Calculations on Hf4W2C3P3 in C2/c with r2SCAN yield a formation enthalpy of -0.90 eV per atom.

Calculations on Sc2PdGe2 in C2/m with r2SCAN yield a formation enthalpy of -0.92 eV per atom.

Calculations on orthorhombic BaS<sub>2</sub>SeTi in C222<sub>1</sub>, #20 with r2SCAN yield a formation enthalpy of -1.88 eV per atom.

Calculations on c-zirconium(IV) nitride with HSE06+D3 yield a formation enthalpy of -1.80 eV per atom.

With r2SCAN, we obtain for monoclinic AgInOS in P2<sub>1</sub>/c, #14 (remark: doubtful) a formation enthalpy of -0.91 eV per atom.

Calculations on monoclinic F<sub>8</sub>O<sub>17</sub>P<sub>6</sub>Zr<sub>3</sub> in P2<sub>1</sub>/m, #11 with r²SCAN+rVV10 yield a formation enthalpy of -3.00 eV per atom.

With r2SCAN, we obtain for monoclinic HfS<sub>2</sub>Se<sub>2</sub>Sn in C2/m, #12 (remark: doubtful: it includes the strain energy of another functional's geometry) a formation enthalpy of -1.03 eV per atom.

Calculations on tetragonal Ba<sub>3</sub>O<sub>3</sub>Pt<sub>2</sub>ScZn<sub>2</sub> in P4/nmm, #129 with r2SCAN yield a formation enthalpy of -1.93 eV per atom.

With PBEsol, we obtain for monoclinic HfN<sub>6</sub>Ti<sub>3</sub>Zr<sub>2</sub> in C2/m, #12 (remark: doubtful: it relaxed to a cell whose proportions differ from the given one's by over 8%) a formation enthalpy of -1.88 eV per atom.

With r2SCAN, we obtain for cubic Fe<sub>4</sub>Sb<sub>12</sub>Th in Im-3, #204 a formation enthalpy of -0.10 eV per atom.

Calculations on orthorhombic O<sub>7</sub>RuTeTi in Pmn2<sub>1</sub>, #31 with r²SCAN+rVV10 yield a formation enthalpy of -1.60 eV per atom.

With r2SCAN, we obtain for rhombohedral Ag<sub>6</sub>Pd in R-3m, #166 a formation enthalpy of -0.01 eV per atom.